DFT results

[hybrid DFT (HSE06)] BiInLi2Cl6 in R-3, #148: conventional cell volume (hexagonal axes, 30 atoms) = 883.3 Å³, volume per atom = 29.44 Å³
[PET-OMat-S (machine-learned potential)] ZnLiKTe2 in I-4m2, #119: conventional cell volume (Z = 2) = 294.5 Å³, volume per atom = 29.45 Å³
[DFT (PBEsol)] AuAgNa2Se2 in P-6m2, #187: conventional cell volume = 134.2 Å³, number of atoms in the cell = 6
[OFR2] AgCu3Cl4 in I-42m, #121: conventional cell volume = 323.5 Å³, number of atoms in the cell = 16, volume per atom = 20.22 Å³
[MACE-MPA-0+D3(BJ) (machine-learned potential)] bismuth sulfide chloride in P21/m, #11: conventional cell volume = 171.6 Å³, number of atoms in the cell = 6
[AM05] aluminum diboride in P6/mmm, #191: conventional cell volume (3 atoms) = 25.31 Å³
[SevenNet-0+D3(BJ) (machine-learned potential)] calomel (mercury(I) chloride): conventional cell volume = 223.0 Å³, number of atoms in the cell = 8, volume per atom = 27.88 Å³
[hybrid DFT (HSE06)] ZrLiKS3 in Cmcm, #63: conventional cell volume (24 atoms) = 531.4 Å³
[BEEF-vdW] TiGeSe in P4/nmm, #129: conventional cell volume = 104.9 Å³, number of atoms in the cell = 6
[r2SCAN+SOC] ZnBeS2 in Pmn21, #31: conventional cell volume (8 atoms) = 134.8 Å³, volume per atom = 16.85 Å³
[BLYP] wurtzite mercuric telluride in P63mc, #186: conventional cell volume (Z = 2) = 157.1 Å³
[DFT (PBEsol)] Au5Ba in P6/mmm, #191: conventional cell volume (6 atoms) = 128.3 Å³